Calculated properties

| compound | symmetry | case | expt. | functional | remark | result |
|---|---|---|---|---|---|---|
| calcium metaniobate (010) (Pbcn) on top of alumina(01-12) (R-3c) | - | - | - | r2SCAN+rVV10 | - | work per unit area to separate the interface into two free surfaces 2.21 J m-2; shortest interatomic distance across the interface 1.82 Å; interface dipole Δ -0.38 eV |
| TaNiS5 | Cmcm | (041) surface, ending in S over half a plane of Ni and S | - | r2SCAN+rVV10 | - | Δz of surface S (positive away from the slab center) -0.04 Å |
| Rb3Er(PO4)2 | P-3m1 | holes | - | r2SCAN+SOC | The holes are so heavy that they may hop rather than move in bands, which the calculation assumes | peak relaxation-time-normalized power factor at 300 K 20 ×10¹⁰ W/(m K² s); peak relaxation-time-normalized power factor at 600 K 22 ×10¹⁰ W/(m K² s); peak relaxation-time-normalized power factor at 900 K 21 ×10¹⁰ W/(m K² s) |
| intermetallic Au7Cu | Fmmm | - | - | vdW-DF2 | - | density of electronic states g(E) within roughly 0.2 eV on either side of the Fermi level 0.306 states/eV per atom |
| YScO3 (yttrium scandium oxide) | P63cm | zirconium at the scandium position (ZrSc) | - | r2SCAN with HSE06 band edges | - | number of unpaired spins in charge state +1 0.00; number of unpaired spins in charge state 0 1; number of unpaired spins in charge state -1 0.00 |
| LaScTe | P4/nmm | - | - | LDA | doubtful: the average over energy may be far from the value at the Fermi level itself, and can even change the other way | density of electronic states g(E) within roughly 0.2 eV on either side of the Fermi level 0.844 states/eV per atom |
| Hg-1212 (Ba2CaCu2HgO6) | - | - | - | r2SCAN | - | cell volume per atom 16 Å³ per atom |
| intermetallic SrPtGa6 | P4/mmm | - | - | r2SCAN | - | formation enthalpy -0.6 eV per atom |
| intermetallic Sr2Au3In4Bi | P-4m2 | - | - | r2SCAN | - | Re ε_r at 633 nm wavelength -6.9; absorptive part ε_2 of the complex permittivity for 633 nm light 16 |
| CrVO3 | R-3 | - | - | r2SCAN+U | - | net magnetization 0.0 μ_B/atom |
| Mn2Fe5Co3 | P2/m | - | - | PBEsol | doubtful | density of electronic states g(E) within roughly 0.2 eV on either side of the Fermi level 1.375 states/eV per atom; spin polarization ratio near the Fermi energy 10.60 %; highest spin magnetic moment among all atomic sites 1.875 μB |
| ziesite (Cu2V2O7) | - | at 300 K | - | r2SCAN | - | median speed of heat-carrying phonons 2.4 km s⁻¹ |
| Ba2NiAsN | P4/mmm | - | - | r2SCAN | - | on-site magnetic moment m_Ni 0.08 μB |
| intermetallic NiPdPt2 | P4/mmm | - | - | r2SCAN | - | elastic constant C11 383 GPa; elastic constant C12 134 GPa; elastic constant C13 186 GPa; elastic constant C33 297 GPa; elastic constant C44 110 GPa; elastic constant C66 69.4 GPa |
| B4C | P1 | - | B4C (R-3m): band gap = 2.09 eV (optical measurements) | HSE06 | - | calculated bandgap 0.0 eV |
| ScTaAl4 | F-43m | - | - | r2SCAN | - | electric field gradient V_zz at Sc 0.00 ×10²¹ V/m²; electric field gradient V_zz at Ta 0.00 ×10²¹ V/m²; electric field gradient V_zz at Al 0.29 ×10²¹ V/m²; η of the EFG at Al 0.00; Al quadrupolar coupling constant C_Q (absolute value) 1.02 MHz; highest nuclear quadrupole resonance frequency of aluminum 0.307 MHz |